First-principles data

DFT (r2SCAN) gives CaIn2Ga2 in I4/mmm an intraband plasma frequency of 4.83 eV, a r.m.s. Fermi speed of 9.36 ×10⁵ m/s, a resistivity–mean free path product (ρλ) of 21.3 ×10⁻¹⁶ Ω m², an ω$_{p}$,min of 3.28 eV, a largest intraband plasma frequency of 5.45 eV and a resistivity–mean free path product along the best axis of 17.6 ×10⁻¹⁶ Ω m².

hybrid DFT (HSE06) predicts that S$_{71}$Ge$_{20}$Si$_{9}$ glass (remark: a learned potential made the glass) has a calculated gap without tail states of 3.187 eV.

DFT (r2SCAN) predicts that Fe$_{4}$Co in I4/mmm, tetragonal has a zz component of the Co electric-field-gradient tensor in its principal axis system of -0.50 ×10²¹ V/m², an electric field gradient asymmetry η at the cobalt nucleus of 0.00, an absolute value of the nuclear quadrupole coupling constant of cobalt of 5.06 MHz and a highest-frequency Co NQR line of 1.08 MHz.

MACE-MPA-0+D3(BJ) (machine-learned potential) predicts that InGa$_{2}$TeSe$_{2}$ in P3m1, trigonal (pressurized to 0.5 GPa) has an atomic volume of 27.5 Å3/atom.